DFT results

We ran r²SCAN on Al<sub>2</sub>Mg<sub>3</sub>Sr (C2/m) and found that its L* value is 84, its a* (CIELAB colour) is 1, its b* (CIELAB color) is -4 and its chroma (C*<sub>ab</sub>) is 4.

When Ga<sub>3</sub>Ag<sub>6</sub>Ba<sub>2</sub> (P-62m) is calculated with r²SCAN, the L* value is 85, the a* (CIELAB colour) is -2, the b* (CIELAB color) is 5 and the chroma (C*<sub>ab</sub>) is 6.

We ran r²SCAN on GaRh<sub>2</sub>Mg (P4/mmm) and found that its L* value is 76, its a* (CIELAB colour) is 1, its b* (CIELAB color) is 0.00 and its chroma (C*<sub>ab</sub>) is 1.

When In<sub>3</sub>Rh<sub>2</sub>Ca<sub>2</sub> (C2/m) is calculated with r²SCAN, the L* value is 76, the a* (CIELAB colour) is 4, the b* (CIELAB color) is 3 and the chroma (C*<sub>ab</sub>) is 5.

We ran r²SCAN on MoW (P4/nmm) and found that its L* value is 80, its a* (CIELAB colour) is 1, its b* (CIELAB color) is 1 and its chroma (C*<sub>ab</sub>) is 2.

When Pd6B (C2/c) is calculated with r²SCAN, the L* value is 82, the a* (CIELAB colour) is 0.00, the b* (CIELAB color) is 4 and the chroma (C*<sub>ab</sub>) is 4.

When GaCoNb<sub>4</sub> (P4/mcc) is calculated with r²SCAN, the L* value is 81, the a* (CIELAB colour) is 2, the b* (CIELAB color) is 3 and the chroma (C*<sub>ab</sub>) is 4.

When Ga<sub>7</sub>AgMg<sub>2</sub> (P-4m2) is calculated with r²SCAN, the L* value is 86, the a* (CIELAB colour) is -1, the b* (CIELAB color) is -2 and the chroma (C*<sub>ab</sub>) is 2.

When CuIr<sub>2</sub>Ru (P4/mmm) is calculated with r²SCAN, the L* value is 88, the a* (CIELAB colour) is -1, the b* (CIELAB color) is 1 and the chroma (C*<sub>ab</sub>) is 1.

When Sn<sub>3</sub>GaIr<sub>4</sub>La<sub>2</sub> (P-4m2) is calculated with r²SCAN, the L* value is 75, the a* (CIELAB colour) is 0.00, the b* (CIELAB color) is 1 and the chroma (C*<sub>ab</sub>) is 1.

We ran r²SCAN on ZnPtIr<sub>2</sub>Mg<sub>2</sub>Y<sub>3</sub> (Amm2) and found that its L* value is 79, its a* (CIELAB colour) is 6, its b* (CIELAB color) is 0.00 and its chroma (C*<sub>ab</sub>) is 6.

When In<sub>4</sub>PtPd<sub>3</sub> (R-3m) is calculated with r²SCAN, the L* value is 72, the a* (CIELAB colour) is 1, the b* (CIELAB color) is 0.00 and the chroma (C*<sub>ab</sub>) is 1.